crystal, space group, theory, enthalpy of formation [eV/atom]
trigonal bismuth antimonide BiSb2, P-3m1, r²SCAN+rVV10, 0.00
tetragonal barium zinc bismuth arsenide BaZnBiAs, I4/mmm, r²SCAN+rVV10, -0.79